According to r2SCAN, Zr₂CoP [P2₁/m, monoclinic] has a total spin moment of 0.00 μB per formula unit.

At the r2SCAN+rVV10 level, In2O(PO4) [P-1] shows a total magnetic moment of 0.00 μB per formula unit.

According to PBEsol, Ba₃YIn₂O₄ [P2₁/m, monoclinic] has a magnetic moment of 0.00 μB per formula unit.

At the r2SCAN level, LiAlS2 [I-42d] shows a total magnetic moment per formula unit of 0.00 μB.